When Sr₂ZrF₈ (#121) is calculated with r2SCAN, the D_calc is 4.05 g/cm^3.

We ran r2SCAN on CsAgC₂ (#123) and found that its D_calc is 3.612 g/cm^3, its average nearest-neighbor distance ⟨dNN⟩ is 1.989 Å, its unit-cell parameter a is 4.796 Å, its unit cell dimension c is 5.291 Å and its average Cs-site bond length (8 nearest neighbors) is 3.448 Å.

When amorphous Si63Al21P16 oxide is calculated with r²SCAN+rVV10 (remark: a learned potential made the glass), the material density is 2.292 g/cm^3, the tensile modulus is 62.008 GPa, the ⟨CN_cation⟩ is 4.020, the average bond length is 1.633 Å and the formation energy per atom (E_form) is -2.887 eV per atom.

We ran PBEsol on Gd₂La₂ON₃ (#6) and found that its D_calc is 8.381 g/cm^3, its average nearest-neighbor distance ⟨dNN⟩ is 2.488 Å, its unit-cell parameter a is 6.164 Å, its unit cell dimension b is 3.559 Å, its unit cell dimension c is 6.221 Å and its conventional unit-cell parameter β is 109.2 °.

When Rb₂Te (#164) is calculated with r²SCAN+rVV10, the D_calc is 3.80 g/cm^3 and the atomization energy per atom is 2.46 eV per atom. As measured, Rb2Te (phase not stated) has a density of 3.62 g/cm³ (pycnometric).

When HgCr₂O₄ (#227) is calculated with r2SCAN, the D_calc is 7.47 g/cm^3, the decomposition energy ΔEd (compound minus competing phases) is 46 meV per atom and the atomization energy per atom is 4.52 eV per atom. Measurements on it find a density of 7540 kg/m³ (cubic F).

When Hf₂RuAl₃ (#194) is calculated with r2SCAN, the D_calc is 8.94 g/cm^3, the decomposition energy ΔEd (compound minus competing phases) is -21 meV per atom, the atomization energy per atom is 5.62 eV per atom and the N(EF) is 0.58 per eV per atom.

When CoNi4Sb4Te (Cmcm) is calculated with r2SCAN, the D_calc is 8.73 g/cm^3, the atomization energy per atom is 3.76 eV per atom and the N(EF) is 0.51 per eV per atom.

When HfMn₂C₂ (#166) is calculated with r2SCAN, the D_calc is 9.19 g/cm^3, the decomposition energy ΔEd (compound minus competing phases) is 158 meV per atom, the atomization energy per atom is 5.93 eV per atom and the N(EF) is 0.28 per eV per atom.

We ran r²SCAN+rVV10 on InTi₃Se₆ (#8) and found that its D_calc is 4.86 g/cm^3, its decomposition energy ΔEd (compound minus competing phases) is 45 meV per atom, its atomization energy per atom is 4.53 eV per atom and its N(EF) is 0.40 per eV per atom.

We ran r2SCAN on Pd₄Cu (#87) and found that its D_calc is 11.31 g/cm^3, its average nearest-neighbor distance ⟨dNN⟩ is 2.695 Å, its unit-cell parameter a is 6.106 Å, its unit cell dimension c is 3.855 Å and its average Pd-site bond length (12 nearest neighbors) is 2.731 Å.

We ran r2SCAN on TiTa₃C (#11) and found that its D_calc is 13.16 g/cm^3, its decomposition energy ΔEd (compound minus competing phases) is 58 meV per atom, its atomization energy per atom is 7.62 eV per atom and its N(EF) is 0.79 per eV per atom.

We ran r2SCAN on Ti4SiN2 (Cmcm) and found that its D_calc is 4.86 g/cm^3, its decomposition energy ΔEd (compound minus competing phases) is 49 meV per atom, its atomization energy per atom is 6.14 eV per atom and its N(EF) is 0.51 per eV per atom.

When NaGdGe₂₈Te₆Se₂₄ (#6) is calculated with r2SCAN, the D_calc is 5.28 g/cm^3, the decomposition energy ΔEd (compound minus competing phases) is 82 meV per atom and the atomization energy per atom is 3.37 eV per atom.

We ran r2SCAN on amorphous Co60Fe29Nb11 (remark: a learned potential made the glass) and found that its material density is 8.539 g/cm^3, its mean number of nearest neighbours is 12.67, its average bond length is 2.590 Å and its formation energy per atom (E_form) is 0.072 eV per atom.

When amorphous 57ZnO·30SiO2·13GeO2 is calculated with r²SCAN+rVV10 (remark: a learned potential made the glass), the material density is 4.23 g/cm^3.

We ran r2SCAN on CoNb₂O₆ (#136) and found that its D_calc is 5.52 g/cm^3, its decomposition energy ΔEd (compound minus competing phases) is 21 meV per atom and its atomization energy per atom is 6.37 eV per atom. In the lab, CoNb2O6 (Pbcn) shows a density of 5.56 g/cm³.

We ran r2SCAN on TbMnMo₅S₈ (#1) and found that its D_calc is 5.72 g/cm^3.

We ran r²SCAN+rVV10 on stannite Cu₂HgSiTe₄ (#121) and found that its D_calc is 6.53 g/cm^3, its decomposition energy ΔEd (compound minus competing phases) is 0 meV per atom and its atomization energy per atom is 3.11 eV per atom. Experimentally, it has a density of 6.5416 g/cm³ (tetragonal, calculated from X-ray cell).

When Ac3Bi2Te (Immm) is calculated with r²SCAN+rVV10, the D_calc is 8.61 g/cm^3, the decomposition energy ΔEd (compound minus competing phases) is -3 meV per atom, the atomization energy per atom is 4.65 eV per atom and the N(EF) is 0.33 per eV per atom.

When Cu₅V₂O₉ (#187) is calculated with r²SCAN+U, the D_calc is 3.21 g/cm^3 and the decomposition energy ΔEd (compound minus competing phases) is 135 meV per atom.

When AlAsO₄ (#82) is calculated with r2SCAN, the D_calc is 2.82 g/cm^3, the decomposition energy ΔEd (compound minus competing phases) is 13 meV per atom and the atomization energy per atom is 5.10 eV per atom. In the lab, AlAsO4 (alarsite, P3121) shows a density of 3.32 g/cm³.

We ran r2SCAN on Ca₂RuO₄ (#14) and found that its D_calc is 4.63 g/cm^3, its decomposition energy ΔEd (compound minus competing phases) is 24 meV per atom, its atomization energy per atom is 5.50 eV per atom and its N(EF) is 0.26 per eV per atom.

We ran r²SCAN+U on Cs₂NiO₂ (#139) and found that its D_calc is 4.50 g/cm^3 and its decomposition energy ΔEd (compound minus competing phases) is -33 meV per atom.

We ran r2SCAN on LiAlSiO₄ (#82) and found that its D_calc is 2.603 g/cm^3, its average nearest-neighbor distance ⟨dNN⟩ is 1.708 Å, its unit-cell parameter a is 4.596 Å, its unit cell dimension c is 7.608 Å and its average Li-site bond length (4 nearest neighbors) is 2.059 Å. In the lab, LiAlSiO4 (eucryptite) shows a density of 2.66 g/cm³ (specific gravity, natural mineral).

When PbY₂HfTa₂O₁₂ (#13) is calculated with r2SCAN, the D_calc is 8.13 g/cm^3, the decomposition energy ΔEd (compound minus competing phases) is 19 meV per atom and the atomization energy per atom is 6.90 eV per atom.

When glassy Ge₄₇Se₃₀Te₂₃ is calculated with r²SCAN+rVV10 (remark: a learned potential made the glass), the material density is 5.11 g/cm^3.

We ran r²SCAN+rVV10 on glassy Al₀.₅₇Bi₀.₄₃O₁.₅ (remark: a learned potential made the glass) and found that its material density is 6.14 g/cm^3.

We ran r2SCAN on MnPtAs (#216) and found that its D_calc is 10.04 g/cm^3, its decomposition energy ΔEd (compound minus competing phases) is 130 meV per atom, its atomization energy per atom is 4.43 eV per atom and its N(EF) is 0.29 per eV per atom.

We ran r²SCAN+rVV10 on glassy As₂₂Ge₁₅Se₃₉Te₂₄ (remark: a learned potential made the glass) and found that its material density is 4.756 g/cm^3, its tensile modulus is 17.7 GPa, its mean number of nearest neighbours is 2.53, its average bond length is 2.492 Å and its formation energy per atom (E_form) is -0.0427 eV per atom.

When glassy Ga₀.₀₅Hf₀.₀₅Te₀.₉O₁.₉₇₅ is calculated with r²SCAN+rVV10 (remark: a learned potential made the glass), the material density is 5.670 g/cm^3, the tensile modulus is 48.808 GPa, the ⟨CN_cation⟩ is 4.167, the average bond length is 1.966 Å and the formation energy per atom (E_form) is -1.255 eV per atom.

When LuScIr2 (Fm-3m) is calculated with r2SCAN, the D_calc is 14.27 g/cm^3, the decomposition energy ΔEd (compound minus competing phases) is 22 meV per atom, the atomization energy per atom is 6.70 eV per atom and the N(EF) is 0.26 per eV per atom.